Calculated properties

* Sc3PbB (Pm-3m): r²SCAN, Reuss's bound at 300 K B_R (300 K, r2SCAN) 81.2 GPa
* BaCa2(AsO4)2 (R-3): r²SCAN, Reuss's bound at 300 K B_R (300 K, r2SCAN) 80.2 GPa